First-principles data

Crystal  Space group  Method  Real relative permittivity (n² − k²) at 633 nm  ε″(633 nm)
Ta2Ir3B5  Imm2  DFT-r2SCAN  8.4  25
Au7GaSn2Sb2  I4/mmm  DFT-r2SCAN  -12  16
monoclinic LaC  C2/m, #12  DFT-r2SCAN  -0.53  10
tetragonal Pd4SrSi2  P42/mnm, #136  DFT-r2SCAN  -10  16
monoclinic Y6N3SeS2  C2/m, #12  DFT-r2SCAN  -2.0  4.5
orthorhombic In4PtPdNa2  Amm2, #38  DFT-r2SCAN  -11  16
cubic SnFe4Ta  F-43m, #216  DFT-r2SCAN  5.7  28
hexagonal Zn3Rh2NiZr3  P-62m, #189  DFT-r2SCAN  3.8  24
tetragonal CuNi6Cr  P4/mmm, #123  DFT-r2SCAN  -18  30
monoclinic Au2CuBa2  C2/m, #12  DFT-r2SCAN  -5.2  12
orthorhombic GaSc4O  Cmcm, #63  DFT-r2SCAN  1.1  20
hexagonal Pd2ScCaAs2  P63/mmc, #194  DFT-r2SCAN  8.4  9.7
Sr2Mg15Zn2  R-3m  DFT-r2SCAN  -24  17
monoclinic RhSc3C4  C2/m, #12  DFT-r2SCAN  8.4  18
Ti2RhPd  P4/mmm  DFT-r2SCAN  -4.1  17
tetragonal Au12Ba  I4/mmm, #139  DFT-r2SCAN  -10  11